DFT results

CaZnAl3 (I4mm)
functional: DFT-r2SCAN
perceptual lightness L*: 81
CIE a*: 0.00
CIELAB b* (+ yellow, − blue): -2
C*_ab: 2

Pd3Au2Sn8 (Cmmm)
functional: DFT-r2SCAN
perceptual lightness L*: 86
CIE a*: 1
CIELAB b* (+ yellow, − blue): 9
C*_ab: 9